DFT results

r2SCAN run on Cd₅S₂SeTe₂ [R3̄m] finished: density of states within about 0.2 eV of the Fermi level = 0.172 states/eV per atom
r²SCAN+rVV10 run on CdGa₂Te₂Se₂ [C2] finished: electron mass (at 9° from a) = 0.16 m_e, electron mass (at 9° from the normal to the ab plane) = 0.20 m_e, electron mass (along b) = 0.25 m_e
r2SCAN run on Sc₅In₂Si₂ [Cmce] finished: field gradient Vzz (In) = 13.0 ×10²¹ V/m², field gradient's asymmetry (In) = 0.63, quadrupole coupling size (In) = 242 MHz, highest NQR line (In) = 39.0 MHz, field gradient Vzz (Si) = 1.83 ×10²¹ V/m², field gradient's asymmetry (Si) = 0.02
MS0 run on Ga2Al2N3P [Cmm2] finished: volume = 13 Å³/atom